DFT results

r2SCAN gives Si2SrZn2 in P21/m, no. 11 a volume of the conventional unit cell of 190.6 Å³ and a number of atoms in the cell of 10.
optPBE-vdW predicts that Pb5Se6Zn in C2/m, no. 12 has a volume of the conventional unit cell of 689.4 Å³ and a number of formula units Z of 2.
r²SCAN+rVV10 gives Te2Ti in P63mc, no. 186 a volume of the conventional unit cell (6 atoms) of 167.0 Å³.
PBEsol predicts that In5PSb4 in Cmmm has a volume of the conventional unit cell (20 atoms) of 514.8 Å³ and a volume per atom of 25.74 Å³.
r2SCAN gives double perovskite Ca2O6SbSc a volume of the conventional unit cell of 243.4 Å³ and a number of formula units Z of 2.
r2SCAN predicts that Zr8CuRuRh2 in I4/mmm has a volume of the conventional unit cell of 461.6 Å³ and a number of atoms in the cell of 24.
r²SCAN+rVV10 predicts that NbVO5 in Cm has a volume of the conventional unit cell (Z = 2) of 181.6 Å³.
optPBE-vdW predicts that Ag2NbTa2W in Cmmm, no. 65 has a volume of the conventional unit cell (Z = 2) of 215.7 Å³.
r²SCAN+rVV10 gives HgS in P63/m, no. 176 a volume of the conventional unit cell (12 atoms) of 368.3 Å³ and a volume per atom of 30.69 Å³.
revPBE gives CSnZr2 MAX phase a volume of the conventional unit cell (Z = 2) of 147.3 Å³.
r2SCAN predicts that Hf3N8Zr3 in Imm2, no. 44 has a volume of the conventional unit cell of 375.5 Å³, a number of formula units Z of 2 and a volume per atom of 13.41 Å³.
PET-OMat-S (machine-learned potential) gives rock-salt HfN in Fm-3m a volume of the conventional unit cell (Z = 4) of 93.20 Å³.